Crystal  Space group  System  Theory  Refractive index n of the film at 248 nm  Imaginary refractive index k of the film at 248 nm
SnTaS$_2$ (tin tantalum sulfide)  P6$_3$/mmc  gap: HSE06, wavelength: 248, period: 100, width: 30, height: 200  r2SCAN, with independent particles  2.72  1.59